AgPdSbO4 (Imma) was studied in r2SCAN, where its EFG tensor eigenvalue Vzz for Ag equals -6.98 ×10²¹ V/m², its asymmetry parameter of the electric field gradient at Ag equals 0.00, its EFG tensor eigenvalue Vzz for Sb equals -9.15 ×10²¹ V/m², its asymmetry parameter of the electric field gradient at Sb equals 0.34, its magnitude of the Sb quadrupole coupling constant equals 120 MHz and its highest nuclear quadrupole resonance frequency of antimony equals 35.2 MHz. rhombohedral yttrium oxide chloride was studied in r²SCAN+rVV10, where its mean net atomic charge of Y from Bader analysis equals 2.20 e, its mean net atomic charge of O from Bader analysis equals -1.44 e and its mean net atomic charge of Cl from Bader analysis equals -0.76 e. ordered InGaS0.5Se2.5 (P-3m1) was studied in BEEF-vdW, where its average volume per atom equals 26 Å³ per atom. CoNi2Al4 (R-3m) was studied in r2SCAN, where its average volume per atom equals 13 Å³ per atom.